Computed values

Formula, Space group, Theory, Result
Ta-Au-Pt-Ni compound TaAuPtNi, "I4̄m2, No. 119", r2SCAN, cell volume V (8 atoms) 119.4 Å³
Ti-Ni-Pd compound TiNiPd₂, "P4/mmm, No. 123", r2SCAN, cell volume V (Z = 1) 54.72 Å³
Mg-Pd-Cu compound MgPd₇Cu₄, "P1̄, No. 2", r2SCAN, cell volume V (12 atoms) 167.5 Å³
Rh3Ag2Cu2, I4mm, SevenNet-0 (machine-learned potential), cell volume V 203.2 Å³; number of atoms in the cell 14
BeTl₂PbTe₄ (beryllium thallium lead telluride), "Fmm2, No. 42", PET-OMat-S (machine-learned potential), cell volume V 3136 Å³; number of atoms in the cell 96
Li8PbCd4Sn3Te16, Pm, r²SCAN+rVV10, cell volume V (Z = 1) 1046 Å³
HfN (hafnium nitride), "P6₃/mmc, No. 194", r2SCAN, cell volume V 46.45 Å³; number of formula units Z 2; volume per atom 11.61 Å³
2H epsilon-GaSe, -, r²SCAN+D3(BJ), cell volume V (Z = 4) 196.3 Å³
TbCoAgB₂ (terbium cobalt silver boride), "I4̄m2, No. 119", PET-OMat-S (machine-learned potential), cell volume V 128.8 Å³; number of formula units Z 2
MgCdSSe, "P4/mmm, No. 123", PBEsol, cell volume V 80.59 Å³; number of formula units Z 1; volume per atom 20.15 Å³
GeSbTe₃, "R3̄, No. 148", PBEsol+D3(BJ), cell volume V (hexagonal axes) 897.8 Å³; number of formula units Z 6
PbGeTeO₆, "P6̄c2, No. 188", mBEEF, cell volume V (Z = 2) 248.8 Å³
NaBiS₂ (sodium bismuth sulfide), "R3̄m, No. 166", PBE+D3, "cell volume V (hexagonal axes, Z = 3) 291.1 Å³"
BaLa₂ZnS₅ (barium lanthanum zinc sulfide), "I4/mcm, No. 140", HSE06, cell volume V (36 atoms) 873.7 Å³; volume per atom 24.27 Å³
CaNi₃Se₄ (calcium nickel selenide), "P2₁/c, No. 14", r2SCAN, cell volume V 1206 Å³; number of formula units Z 8
CoSc₃N (cobalt scandium nitride), "Pm3̄m, No. 221", HSE06, cell volume V (5 atoms) 84.47 Å³
FeCo2NiB4, Pm, PBEsol, cell volume V (Z = 1) 60.79 Å³
Rh-Pt compound RhPt₄, "I4/m, No. 87", r2SCAN, cell volume V (10 atoms) 150.6 Å³; volume per atom 15.06 Å³
BeSnGeO₄, "Cm, No. 8", r2SCAN, cell volume V (14 atoms) 184.0 Å³
delta-WN, -, r²SCAN+SOC, cell volume V (Z = 1) 20.36 Å³
La3ZnIn2, P4/mmm, r2SCAN, cell volume V 176.7 Å³; number of atoms in the cell 6
Cd2Mg2S3Te, Pmmm, PBEsol, cell volume V 166.7 Å³; number of formula units Z 1
YScO₄ (yttrium scandium oxide), "Cm, No. 8", PBEsol, cell volume V 138.6 Å³; number of formula units Z 2
Y-Co-Al compound YCoAl₂, "Cmcm, No. 63", PBEsol, cell volume V 274.8 Å³; number of formula units Z 4